orthorhombic TaMnNiRh5 intermetallic in Pmmm, no. 47 was studied in PBEsol+SOC (remark: another spin order may be lower), where its total spin moment equals 3.26 μB per formula unit. Within AM05, Fe3Al in Fm-3m is found to have a total spin moment of 5.82 μB per formula unit. orthorhombic SrZn2F7 (strontium zinc fluoride) in Cmmm, no. 65 was studied in r2SCAN, where its total spin moment equals 1.0 μB per formula unit. Within PBE+U, monoclinic SrBiMnO4 (strontium bismuth manganese oxide) in C2, no. 5 (remark: another spin order may be lower) is found to have a total spin moment of 4.00 μB per formula unit. Within r2SCAN, cubic LaNi4Pt intermetallic in F-43m, no. 216 is found to have a total spin moment of 2.22 μB per formula unit. hexagonal CsTlO2 (cesium thallium oxide) in P6_3/mmc, no. 194 was studied in r2SCANh, where its total spin moment equals 0.00 μB per formula unit. Within r2SCAN+rVV10, cubic Cs2MgPuBr6 (cesium magnesium plutonium bromide) in Fm-3m, no. 225 is found to have a total spin moment of 6.0 μB per formula unit. Within HISS, CrTa4NbSi6 in P2/m (remark: another spin order may be lower) is found to have a total spin moment of 2.98 μB per formula unit. orthorhombic MnZnF4 (manganese zinc fluoride) in Pnc2, no. 30 was studied in PBEsol+U (remark: not the ground state), where its total spin moment equals 5.00 μB per formula unit. monoclinic C10 F6 N2 Se1 in P2_1, no. 4 was studied in r2SCAN+D4, where its total spin moment equals 0.00 μB per formula unit. Within PBE+U, tetragonal Gd2Ru5Ga9 intermetallic in I4/mmm, no. 139 is found to have a total spin moment of 0.00 μB per formula unit. VCrPt4 in Pmmm was studied in HSE06 (remark: another spin order may be lower), where its total spin moment equals 4.83 μB per formula unit. Within r2SCAN+rVV10, RbTlTe2 in I4/mcm is found to have a total spin moment of 0.00 μB per formula unit. monoclinic Ca1 Cu1 O12 P4 in C2/c, no. 15 was studied in r2SCAN, where its total spin moment equals 0.00 μB per formula unit. Within LDA, rhombohedral Co3NiO8 (cobalt nickel oxide) in R-3m, no. 166 (remark: other calculations of this phase find no net moment) is found to have a total spin moment of 2.21 μB per formula unit. Within r2SCAN+rVV10, monoclinic SrCa2PuSe4 (strontium calcium plutonium selenide) in P2/m, no. 10 is found to have a total spin moment of 5.96 μB per formula unit. Within r2SCAN, orthorhombic F2 Nb1 Se1 in Cmmm, no. 65 is found to have a total spin moment of 0.00 μB per formula unit. triclinic CuTiO3 (copper titanium oxide) in P1, no. 1 was studied in r2SCAN+U, where its total spin moment equals 0.00 μB per formula unit. Within r2SCAN+U, orthorhombic TlCuO2 (thallium copper oxide) in Cmcm, no. 63 is found to have a total spin moment of 0.00 μB per formula unit. orthorhombic Ce3Ru7Si6 (cerium ruthenium silicide) in Cmmm, no. 65 was studied in r2SCAN, where its total spin moment equals 2.83 μB per formula unit. Within r2SCAN+rVV10, tetragonal CoAgAs (cobalt silver arsenide) in P4/nmm, no. 129 is found to have a total spin moment of 0.68 μB per formula unit. Within rVV10, rhombohedral Cl2 Co1 O8 in R-3, no. 148 is found to have a total spin moment of 3.00 μB per formula unit. Within PBEsol, orthorhombic Ag1 O1 Se1 V1 in Pmm2, no. 25 (remark: another spin order may be lower) is found to have a total spin moment of 1.87 μB per formula unit. Within r2SCAN, Ti2GeC MAX phase is found to have a total spin moment of 0.00 μB per formula unit. V72CuGe23N24 in Fmm2 was studied in r2SCAN (remark: the magnetic order is undecided), where its total spin moment equals 0.91 μB per formula unit. Within AM05, cubic PtNi7 intermetallic in Fm-3m, no. 225 is found to have a total spin moment of 4.82 μB per formula unit. Within r2SCAN+rVV10, (NH4)2CuF4·2H2O in C2/c is found to have a total spin moment of 0.00 μB per formula unit. tetragonal CaBeSe2 (calcium beryllium selenide) in I-42d, no. 122 was studied in HSE06, where its total spin moment equals 0.00 μB per formula unit. trigonal Bi2Mg4O9 (bismuth magnesium oxide) in P-3c1, no. 165 was studied in r2SCAN0, where its total spin moment equals 0.00 μB per formula unit. Within r2SCAN, orthorhombic Al3 Cu2 Ni1 Sc1 Ti2 in Amm2, no. 38 is found to have a total spin moment of 0.00 μB per formula unit. hexagonal Co3 Ge2 Si1 Ti3 in P-6, no. 174 was studied in PBEsol, where its total spin moment equals 0.13 μB per formula unit. orthorhombic Cr2Ni2AgAu3 intermetallic in Fmmm, no. 69 was studied in PBEsol (remark: another spin order may be lower), where its total spin moment equals 8.14 μB per formula unit.